DFT results

r2SCAN + SOC run on monoclinic CrPO₄·H₂O [#15] finished: MAE density = 0.058 MJ/m³, spin magnetisation = 0.42 T
HSE06 run on tetragonal SrLa₂ZnO₅ [#140] finished: calculated smallest valence-to-conduction band separation at the same k-point = 5.01 eV, calculated energy gap including spin-orbit interaction = 4.76 eV